DFT results

[r²SCAN+rVV10] WS2 on BiTeBr: E_b = 12.86 meV Å⁻², interlayer distance d = 3.381 Å
[r²SCAN with HSE06 band edges] anatase (titanium(IV) oxide), zinc interstitial defect (Zn_i), under the most favorable growth conditions for the defect (remark: further charges may be stable): formation energy in the +2 charge state with the Fermi level at the valence band maximum = -5.54 eV, formation energy in the +1 charge state with the Fermi level at the valence band maximum = -1.91 eV, formation energy in the 0 charge state with the Fermi level at the valence band maximum = 1.72 eV
[r²SCAN] AlB2-type manganese diboride (P6/mmm): absolute value of the nuclear quadrupole coupling constant of boron = 1.08 MHz, highest nuclear quadrupole resonance frequency of boron = 0.539 MHz
[r²SCAN+U] KVO2Cl (P2_1/m): average electron effective mass = 3.60 m_e
[r²SCAN] Cu3Ni3Se8 (R-3m): minimum copper–selenium bond distance d_min = 2.36 Å, minimum nickel–selenium bond distance d_min = 2.41 Å
[r²SCAN] luzonite-type InGa3P4 (P-43m): highest longitudinal piezoelectric constant e = 0.12 C m⁻², longitudinal piezoelectric d constant maximised over direction = 1.0 pC/N, max. piezo charge constant d (shear mode) = 1.7 pC/N, magnitude of d_h = 0.0 pC/N, effective g_33 along the optimum direction = 9.4 mV m/N, maximum thickness-mode electromechanical coupling coefficient k_t² = 0.1 %
[r²SCAN+rVV10] cubic Th(100) on top of tetragonal HfO2(001) (remark: this method failed a lab check: work of separation): work of interfacial separation = 2.51 J m-2
[r²SCAN+SOC] zinc tungsten oxide (C2/c), electrons in the conduction band: Seebeck coefficient S at room temperature and doping concentration 1e+18 cm⁻³ = -683 uV/K, Seebeck coefficient S at room temperature and doping concentration 1e+19 cm⁻³ = -484 uV/K, Seebeck coefficient S at room temperature and doping concentration 1e+20 cm⁻³ = -289 uV/K, Seebeck coefficient S at room temperature and doping concentration 1e+21 cm⁻³ = -116 uV/K
[r²SCAN+D4] tetragonal silver monoiodide (P4/nmm): formation enthalpy = -0.3 eV/atom; vs measured: AgI (phase not stated): formation enthalpy = -61.84 kJ/mol (298 K)
[HSE06] amorphous SiO2, P on Si's site, mean over sites (remark: this method failed its lab check; a learned potential made the glass; HSE06 spreads holes too much in silica): ε(0/+) − E_v = 5.82 eV, E_c − ε(0/+) = 1.67 eV, ε(-/0) − E_v = 5.07 eV, E_c − ε(-/0) = 2.43 eV, ε(-/+) − E_v = 5.44 eV, E_c − ε(-/+) = 2.05 eV
[r²SCAN] Cu5Zn4Te3O18 (C2/c) (remark: the magnetic order is undecided): maximum atomic magnetic moment μ_max = 0.69 Bohr magnetons, μ_0M_s = 0.00 T, E(lowest non-FM order) − E(FM) = -3 meV per magnetic atom
[rev-vdW-DF2] W2Mo3S4Se6 (Cm): m_h* (harmonic average over directions) = 0.824 m_e
[r²SCAN] CsPbTeF (P-6m2): magnetization M = 0.0 μ_B/atom
[r²SCAN+rVV10] BaCd2P2 (P-3m1): average Bader charge of Ba = 1.34 e, average Bader charge of Cd = 0.55 e, average Bader charge of P = -1.22 e
[r²SCAN+DMFT at 600 K with a fixed double counting, paramagnetic] K2Cu4Co2S5 (I4/mmm), double counting: fixed, bands: r2scan, kelvin: 600: paramagnetic DMFT band gap = 0.0 eV, correlation-induced mass enhancement calculated with DMFT = 1.30, DMFT-calculated electronic heat capacity coefficient per f.u. = 20.4 mJ/(mol K²), largest long-lived local moment along one axis in paramagnetic DMFT = 0.31 Bohr magnetons, max. local √⟨m_z²⟩ (DMFT) = 1.45 Bohr magnetons
[r²SCAN with HSE06 band edges] InGa7O12 (P-1), In on Ga's site, site 2i at 0.28 0.04 0.04, in the growth that favours it most: formation energy in the 0 charge state with the Fermi level at the valence band maximum = 0.30 eV
[r²SCAN] CoPd2 (I4/mmm): Im ε_inter at ħω = 3 eV = 11, Im ε_inter at ħω = 5 eV = 4.9
[r²SCAN+rVV10] C7H7NO3 (P-1): stiffness coefficient c44 = 3.8 GPa, stiffness coefficient c55 = 9.4 GPa, stiffness coefficient c66 = 3.6 GPa, stiffness coefficient c14 = -2.2 GPa, stiffness coefficient c15 = 5.3 GPa, stiffness coefficient c16 = -3.7 GPa
[r²SCAN with HSE06 band edges] SrMgZnF6 (P-31c), strontium-site vacancy (V_Sr) (remark: further charges may be stable): free-to-bound emission linewidth at room temperature (electron capture in charge state -1) = 0.84 eV
[r²SCAN+U] Ag4NiTeO6 (P-1): average Bader charge of Ag = 0.58 e, average Bader charge of Ni = 1.35 e, average Bader charge of Te = 3.36 e, average Bader charge of O = -1.17 e
[r²SCAN+rVV10] CsZrTe2 (10-14) surface (R-3m): work function φ = 2.8 eV
[r²SCAN] Ba2CuO3 (Immm), substitutional bromine impurity at the oxygen site (Br_O) (next to 2 Cu), site fraction 1/15: substitutional energy = 2.4 eV
[r²SCAN] CrFeAs4 (P2/m): density of states at the Fermi energy = 0.36 per eV per atom
[r²SCAN] Sr2NiZn6 (P-3m1): ρλ along the worst axis = 16.6 ×10⁻¹⁶ Ω m²